Calculations on FeBiSiO5 (C2/c) with HSE06 yield a volume of the conventional unit cell of 381.1 Å³ and a number of formula units Z of 4.
Calculations on HgSrBa (I4mm) with r2SCAN yield a conventional cell volume of 252.2 Å³, a number of formula units Z of 2 and a volume per atom of 42.04 Å³.
With PBEsol, we obtain for Al2AgCo2 (Cm) a unit cell volume of 130.9 Å³ and a number of formula units Z of 2.
With r2SCAN, we obtain for Rh3Zn2Ge (Cmmm) a conventional cell volume (12 atoms) of 161.0 Å³.
Calculations on Mn3Ge (R-3m) with r2SCAN+rVV10 yield a unit cell volume (hexagonal axes) of 160.2 Å³, a number of atoms in the cell of 12 and a volume per atom of 13.35 Å³.
Calculations on wurtz-stannite CdAg2GeS4 with r2SCANh yield a conventional cell volume of 367.5 Å³, a number of atoms in the cell of 16 and a volume per atom of 22.97 Å³.
Calculations on ε-SnAg3 (Pmmn) with PBEsol yield a volume of the unit cell of 145.3 Å³ and a number of formula units Z of 2.
Calculations on FeMgRb2H6 (P-3m1) with HSE06 yield a unit cell volume (Z = 1) of 149.9 Å³.
Calculations on AlPO4 (C2) with r2SCAN yield a cell volume (Z = 12) of 1166 Å³.
Calculations on In3Sr7N2 (Cmmm) with r2SCAN+rVV10 yield a volume of the conventional unit cell of 707.8 Å³ and a number of atoms in the cell of 24.
With PBEsol, we obtain for Mg6SeS5 (P-62m) a unit-cell volume of 215.4 Å³, a number of atoms in the cell of 12 and a volume per atom of 17.95 Å³.
With SevenNet-0 (machine-learned potential), we obtain for PdHgO2 (Pmna) a cell volume V of 120.4 Å³ and a number of atoms in the cell of 8.
Calculations on Mn2MoB4 (Immm) with PBE yield a unit cell volume (Z = 2) of 119.1 Å³.
With LDA, we obtain for Cu3TlSeS (C2/m) a unit cell volume (Z = 4) of 417.9 Å³ and a volume per atom of 17.41 Å³.
Calculations on Ge2VO6 (C2/c) with r2SCAN+U yield a volume of the unit cell (Z = 4) of 453.2 Å³ and a volume per atom of 12.59 Å³.
Calculations on NiCuBa4F12 (C2/m) with r2SCAN yield a conventional cell volume (36 atoms) of 533.8 Å³.
Calculations on Zr5SrO11 (P2_1/c) with r2SCAN yield a unit cell volume (68 atoms) of 994.8 Å³.
Calculations on RhMn (Pm-3m) with LDA yield a volume of the unit cell (Z = 1) of 25.77 Å³.
Calculations on TaMoCN (P31m) with PBEsol yield a unit-cell volume (12 atoms) of 132.9 Å³.
With PET-OMat-S (machine-learned potential), we obtain for SrAgBi (P63mc) a cell volume V of 181.6 Å³ and a number of formula units Z of 2.
Calculations on AgNa2AsSe4 (I-4) with r2SCAN+rVV10 yield a unit cell volume of 413.0 Å³ and a number of atoms in the cell of 16.
Calculations on WHfCN (P3m1) with rev-vdW-DF2 yield a unit cell volume (4 atoms) of 43.41 Å³.
With r2SCAN, we obtain for PaLuO4 (P4/mmm) a volume of the unit cell (6 atoms) of 75.18 Å³ and a volume per atom of 12.53 Å³.
With SCAN+rVV10, we obtain for Os2Ca2Ge2C (C2/m) a volume of the unit cell of 250.2 Å³ and a number of atoms in the cell of 14.